DFT results

Nd₂(C₂O₄)₃·6H₂O in P-1 by r2SCAN+rVV10 → electrons per atom (filled shells, O 2p) 4.8, band centre from the valence band top (filled shells, O 2p) -3.52 eV
tin monophosphide (SnP) in P4/mmm by r²SCAN → electrons per atom (filled shells, Sn 5s) 1.5, band centre from the Fermi level (filled shells, Sn 5s) -6.84 eV, electrons per atom (filled shells, Sn 5p) 2.2, band centre from the Fermi level (filled shells, Sn 5p) -3.76 eV, electrons per atom (filled shells, P 3p) 3.5, band centre from the Fermi level (filled shells, P 3p) -3.56 eV
C₁₂H₄Cl₄O₂ in P-1 by r2SCAN+rVV10 → electrons per atom (filled shells, C 2p) 2.5, band centre from the valence band top (filled shells, C 2p) -5.27 eV, electrons per atom (filled shells, H 1s) 0.7, band centre from the valence band top (filled shells, H 1s) -6.05 eV, electrons per atom (filled shells, O 2p) 4.5, band centre from the valence band top (filled shells, O 2p) -3.35 eV
AlZn₂Cu₄Sc in R-3m by r²SCAN → electrons per atom (filled shells, Al 3p) 3.0, band centre from the Fermi level (filled shells, Al 3p) -4.17 eV
Sc6RuIn2 in P-62m by r²SCAN → electrons per atom (filled shells, Sc 3d) 1.7, band centre from the Fermi level (filled shells, Sc 3d) -1.37 eV, electrons per atom (filled shells, Ru 4d) 7.6, band centre from the Fermi level (filled shells, Ru 4d) -2.27 eV, electrons per atom (filled shells, In 5s) 1.3, band centre from the Fermi level (filled shells, In 5s) -5.69 eV
YZnSi in P-6m2 by r²SCAN → electrons per atom (filled shells, Y 4d) 2.3, band centre from the Fermi level (filled shells, Y 4d) -2.25 eV, electrons per atom (filled shells, Zn 3d) 9.9, band centre from the Fermi level (filled shells, Zn 3d) -7.77 eV, electrons per atom (filled shells, Si 3p) 3.6, band centre from the Fermi level (filled shells, Si 3p) -2.80 eV
V3ZnC in Cmcm by r²SCAN → electrons per atom (filled shells, V 3d) 4.0, band centre from the Fermi level (filled shells, V 3d) -1.94 eV, electrons per atom (filled shells, Zn 3d) 9.9, band centre from the Fermi level (filled shells, Zn 3d) -7.24 eV, electrons per atom (filled shells, C 2p) 3.4, band centre from the Fermi level (filled shells, C 2p) -4.37 eV
OsNaCsO₄ in I-4 by r²SCAN → electrons per atom (filled shells, Cs 5p) 6.0, band centre from the valence band top (filled shells, Cs 5p) -8.00 eV, electrons per atom (filled shells, Os 5d) 5.1, band centre from the valence band top (filled shells, Os 5d) -5.47 eV, electrons per atom (filled shells, O 2p) 4.8, band centre from the valence band top (filled shells, O 2p) -3.86 eV
In₉Cu₂Ca in I4₁/amd by r²SCAN → electrons per atom (filled shells, Cu 3d) 9.7, band centre from the Fermi level (filled shells, Cu 3d) -3.17 eV, electrons per atom (filled shells, In 5s) 1.2, band centre from the Fermi level (filled shells, In 5s) -5.26 eV, electrons per atom (filled shells, In 5p) 2.1, band centre from the Fermi level (filled shells, In 5p) -3.36 eV
Ge(SeO3)2 in Pa-3 by r²SCAN → electrons per atom (filled shells, Ge 4s) 0.6, band centre from the valence band top (filled shells, Ge 4s) -8.59 eV, electrons per atom (filled shells, Ge 4p) 1.0, band centre from the valence band top (filled shells, Ge 4p) -5.52 eV, electrons per atom (filled shells, Se 4p) 2.1, band centre from the valence band top (filled shells, Se 4p) -4.59 eV
InFeTa₆ in Pm-3 by r²SCAN → electrons per atom (filled shells, Ta 5d) 4.1, band centre from the Fermi level (filled shells, Ta 5d) -2.09 eV, electrons per atom (filled shells, Fe 3d) 6.6, band centre from the Fermi level (filled shells, Fe 3d) -2.51 eV, electrons per atom (filled shells, In 5s) 1.0, band centre from the Fermi level (filled shells, In 5s) -7.19 eV
BiCu2RuO6 in C2/c by r2SCAN+U → electrons per atom (filled shells, Ru 4d) 5.5, band centre from the valence band top (filled shells, Ru 4d) -4.44 eV, electrons per atom (filled shells, O 2p) 5.0, band centre from the valence band top (filled shells, O 2p) -3.58 eV
LiAc2IrO6 in P21/c by r²SCAN → electrons per atom (filled shells, O 2p) 4.8, band centre from the Fermi level (filled shells, O 2p) -3.64 eV
Ga₂Zn₆Au in Immm by r²SCAN → electrons per atom (filled shells, Ga 4p) 3.5, band centre from the Fermi level (filled shells, Ga 4p) -3.10 eV
MnPdAs in Pnma by r²SCAN → electrons per atom (filled shells, Mn 3d) 5.5, band centre from the Fermi level (filled shells, Mn 3d) -3.56 eV, electrons per atom (filled shells, Pd 4d) 9.2, band centre from the Fermi level (filled shells, Pd 4d) -3.66 eV, electrons per atom (filled shells, As 4s) 1.7, band centre from the Fermi level (filled shells, As 4s) -12.01 eV
GaInZn₄O₇ in P6₃/mmc by r²SCAN → electrons per atom (filled shells, Zn 3d) 9.9, band centre from the valence band top (filled shells, Zn 3d) -4.37 eV, electrons per atom (filled shells, In 5s) 0.5, band centre from the valence band top (filled shells, In 5s) -4.90 eV, electrons per atom (filled shells, In 5p) 0.7, band centre from the valence band top (filled shells, In 5p) -3.29 eV
CrTi₂Ge₆ in C222 by r²SCAN → electrons per atom (filled shells, Ge 4p) 2.7, band centre from the Fermi level (filled shells, Ge 4p) -3.96 eV
InZnAg in P4/nmm by r²SCAN → electrons per atom (filled shells, Ag 4d) 9.8, band centre from the Fermi level (filled shells, Ag 4d) -5.51 eV, electrons per atom (filled shells, Zn 3d) 10, band centre from the Fermi level (filled shells, Zn 3d) -7.67 eV, electrons per atom (filled shells, In 5s) 1.4, band centre from the Fermi level (filled shells, In 5s) -4.97 eV
V2Pd9Sn in P4/mmm by r²SCAN → electrons per atom (filled shells, Sn 5p) 2.4, band centre from the Fermi level (filled shells, Sn 5p) -4.43 eV
Al₂Mg₉La in I4₁/amd by r²SCAN → electrons per atom (filled shells, La 5d) 2.8, band centre from the Fermi level (filled shells, La 5d) -1.38 eV, electrons per atom (filled shells, La 4f) 0.1, band centre from the Fermi level (filled shells, La 4f) -0.90 eV, electrons per atom (filled shells, Al 3p) 3.7, band centre from the Fermi level (filled shells, Al 3p) -2.52 eV
Cu₂Pr₂O₅ in Pbam by r2SCAN+U → electrons per atom (filled shells, Pr 5d) 1.2, band centre from the valence band top (filled shells, Pr 5d) -3.14 eV, electrons per atom (filled shells, Cu 3d) 9.2, band centre from the valence band top (filled shells, Cu 3d) -3.61 eV, electrons per atom (filled shells, O 2p) 5.0, band centre from the valence band top (filled shells, O 2p) -2.70 eV
C₂₀H₁₆Cl₂O₄ in P-1 by r2SCAN+rVV10 → electrons per atom (filled shells, Cl 3p) 5.1, band centre from the valence band top (filled shells, Cl 3p) -2.79 eV
C₁₅H₁₂Au₂Cl₆N₄ in P-1 by r2SCAN+rVV10 → electrons per atom (filled shells, Au 5d) 8.9, band centre from the valence band top (filled shells, Au 5d) -4.37 eV, electrons per atom (filled shells, C 2p) 2.8, band centre from the valence band top (filled shells, C 2p) -4.94 eV, electrons per atom (filled shells, N 2p) 3.1, band centre from the valence band top (filled shells, N 2p) -6.07 eV
Pd₆ScAs in P4/mmm by r²SCAN → electrons per atom (filled shells, Sc 3d) 1.7, band centre from the Fermi level (filled shells, Sc 3d) -2.83 eV, electrons per atom (filled shells, Pd 4d) 9.3, band centre from the Fermi level (filled shells, Pd 4d) -2.93 eV, electrons per atom (filled shells, As 4s) 1.7, band centre from the Fermi level (filled shells, As 4s) -11.43 eV
V₂Rb₂Cs₂O₇ in C2/m by r²SCAN → electrons per atom (filled shells, Cs 5p) 5.9, band centre from the valence band top (filled shells, Cs 5p) -6.29 eV, electrons per atom (filled shells, Rb 4p) 6.0, band centre from the valence band top (filled shells, Rb 4p) -9.00 eV, electrons per atom (filled shells, V 3d) 3.0, band centre from the valence band top (filled shells, V 3d) -2.48 eV
Pt₇Co₅ in Cm by r²SCAN → electrons per atom (filled shells, Co 3d) 7.6, band centre from the Fermi level (filled shells, Co 3d) -2.85 eV, electrons per atom (filled shells, Pt 5d) 9.0, band centre from the Fermi level (filled shells, Pt 5d) -3.63 eV
C₈H₅F₂N₃S in P2₁/c by r2SCAN+rVV10 → electrons per atom (filled shells, C 2p) 2.6, band centre from the valence band top (filled shells, C 2p) -5.65 eV, electrons per atom (filled shells, H 1s) 0.6, band centre from the valence band top (filled shells, H 1s) -6.88 eV, electrons per atom (filled shells, N 2p) 3.6, band centre from the valence band top (filled shells, N 2p) -4.79 eV
GaICl in C2/m by r2SCAN+rVV10 → electrons per atom (filled shells, Ga 4s) 1.1, band centre from the valence band top (filled shells, Ga 4s) -6.38 eV, electrons per atom (filled shells, Ga 4p) 1.7, electrons per atom (filled shells, I 5p) 5.0, band centre from the valence band top (filled shells, I 5p) -2.10 eV, electrons per atom (filled shells, Cl 3p) 5.4
C₆H₂₂N₄O₁₆P₄Zn₄ in P-1 by r2SCAN+rVV10 → electrons per atom (filled shells, C 2p) 2.9, band centre from the valence band top (filled shells, C 2p) -5.26 eV, electrons per atom (filled shells, P 3p) 1.1, band centre from the valence band top (filled shells, P 3p) -4.88 eV, electrons per atom (filled shells, O 2p) 5.1, band centre from the valence band top (filled shells, O 2p) -2.67 eV
TlHgInI2 in P21/m by r2SCAN+rVV10 → electrons per atom (filled shells, Tl 6s) 1.9, band centre from the valence band top (filled shells, Tl 6s) -4.68 eV, electrons per atom (filled shells, Tl 6p) 1.2, electrons per atom (filled shells, Hg 5d) 10, band centre from the valence band top (filled shells, Hg 5d) -6.08 eV, electrons per atom (filled shells, In 5s) 1.9
TiCr₃K₃O₈ in R-3m by r2SCAN+U → electrons per atom (filled shells, K 3p) 5.9, band centre from the valence band top (filled shells, K 3p) -13.39 eV, electrons per atom (filled shells, Cr 3d) 4.1, band centre from the valence band top (filled shells, Cr 3d) -2.05 eV, electrons per atom (filled shells, Ti 3d) 1.9, band centre from the valence band top (filled shells, Ti 3d) -4.00 eV
C16H15FO4 in P-1 by r2SCAN+rVV10 → electrons per atom (filled shells, F 2p) 5.3, band centre from the valence band top (filled shells, F 2p) -5.75 eV